Calculations on Fe2AlB2 (Pbam) with DFT (r2SCAN) yield a formation energy of -0.3 eV per atom.
With hybrid DFT (HSE06), we obtain for orthorhombic PaFrB<sub>2</sub>O<sub>6</sub> (Pmn2<sub>1</sub>, #31) a calculated least direct gap of 5.35 eV, a calculated band gap with spin-orbit coupling of 4.82 eV and a calculated least direct gap with spin-orbit coupling of 5.04 eV.
Calculations on rhombohedral Sn<sub>3</sub>CdAg<sub>2</sub>Se<sub>2</sub>S<sub>6</sub> (R-3m, #166) with r²SCAN+rVV10 yield a formation energy of -0.5 eV per atom.
Calculations on orthorhombic CrBeCs<sub>2</sub>Se<sub>4</sub> (Fddd, #70) with r²SCAN+rVV10 yield a volume of 31 Å³ per atom.
Calculations on monoclinic PdPbIO<sub>6</sub> (C2, #5) with DFT (r2SCAN) yield an electron density of states mass of 3.1 m_e, an effective density of conduction states at 300 K of 1.4e+20 per cm³, a distance to the next conduction band of its spin of 0.29 eV, a hole mass of 3.1 m_e, a hole density of states mass of 2.9 m_e and an effective density of valence states at 300 K of 1.2e+20 per cm³.
Calculations on orthorhombic Y<sub>2</sub>CaO<sub>4</sub> (Pnma, #62) with DFT (r2SCAN) yield a distance to the next valence band of 0.00 eV.
With DFT (r2SCAN), we obtain for beta-sodium diuranate a volume of 15 Å³ per atom.
With DFT-PBEsol, we obtain for orthorhombic RuCoCaGe<sub>2</sub> (F222, #22) (I-4m2 ordering) a calculated band gap of 0.0 eV.
With DFT (r2SCAN), we obtain for pseudobrookite ferric titanate a mean field temperature of 617 K and a Curie Weiss temperature of -740 K.
With DFT (r2SCAN), we obtain for Tl2Ra2Cu2HgO8 (I4mm) an energy above hull of 44 meV/atom, a cohesive energy of 3.79 eV/atom, a density of 9.66 g/cm³ and a formation energy with spin-orbit coupling of -1.240 eV/atom.
With DFT (r2SCAN), we obtain for hexagonal LaCsO<sub>2</sub> (P6<sub>3</sub>/mmc, #194) a lowest optical phonon at the zone centre (negative if imaginary) of 33.46 cm⁻¹, a mean electronic relative permittivity of 3.846, a long-wavelength refractive index (mean over directions) of 1.961 and a birefringence (extraordinary less ordinary index) of -0.079.
Calculations on monoclinic Mo<sub>3</sub>Ba<sub>4</sub>O<sub>10</sub> (P2<sub>1</sub>, #4) (spin polarization neglected) with DFT (r2SCAN) yield a volume of 15 Å³ per atom.
With DFT-PBEsol, we obtain for Au2Ag6Bi (Immm) (at 1.5 GPa) (remark: doubtful: the k-mesh, or the interpolation on it, may be too coarse) a density of states within about 0.2 eV of the Fermi level of 0.247 states/eV per atom.
Calculations on Rh3PdGa2 (Pmc21) with DFT (r2SCAN) yield a resistivity times mean free path along worst axis of 27.3 ×10⁻¹⁶ Ω m².
With hybrid DFT (HSE06), we obtain for amorphous Si-Y-O (cation ratio Si:Y = 64:36) (remark: a learned potential made the glass) a calculated gap with tail states of 5.918 eV.
With DFT (r2SCAN), we obtain for Co-Cr-Si glass (20 at.% Cr and 18 at.% Si, balance Co) (remark: a learned potential made the glass) a density of 7.539 g/cm³, a mean coordination of 12.573, a mean bond length of 2.540 Å and a formation energy of 0.036 eV/atom.